DFT results

As1 O5 Sb1 [#19], F_O defect, on the 4a site, fractional coordinates 0.08, 0.82, 0.03 | r²SCAN with HSE06 band edges (remark: further charges may be stable) | unpaired electrons (charge +1) 0.00 | unpaired electrons (charge 0) 1
Ag1 In2 Sb1 Te2 [#36], Ag_In defect | r²SCAN+rVV10 with HSE06 band edges (remark: further charges may be stable) | unpaired electrons (charge -1) 1 | unpaired electrons (charge -2) 0.00
Cu2 Mg1 S3 Se1 Si1 [#8], N_Se defect | r²SCAN with HSE06 band edges (remark: further charges may be stable) | unpaired electrons (charge 0) 1 | unpaired electrons (charge -1) 0.00
O4 Sc1 V1 [#63], Co_Sc defect | r²SCAN with HSE06 band edges (remark: further charges may be stable) | unpaired electrons (charge +2) 2 | unpaired electrons (charge +1) 1 | unpaired electrons (charge 0) 0.00 | unpaired electrons (charge -1) 3
BaZnO2 [P3121], N on O's site | r²SCAN with HSE06 band edges | unpaired electrons (charge +3) 2 | unpaired electrons (charge +1) 2 | unpaired electrons (charge 0) 1 | unpaired electrons (charge -1) 0.00
Cu2 O1 [#224], O_i defect | r²SCAN with HSE06 band edges (remark: further charges may be stable) | unpaired electrons (charge -1) 1
Hf2 S6 Ti1 [#12], V_Ti defect | r²SCAN+rVV10 with HSE06 band edges | unpaired electrons (charge +4) 0.00 | unpaired electrons (charge +3) 1 | unpaired electrons (charge +2) 0.00 | unpaired electrons (charge 0) 0.00 | unpaired electrons (charge -2) 0.00
Mg3 O8 V2 [#166], v_O defect, Wyckoff site 18h, x = 0.15, y = 0.85, z = 0.58 | r²SCAN with HSE06 band edges (remark: further charges may be stable) | unpaired electrons (charge +2) 0.00 | unpaired electrons (charge +1) 1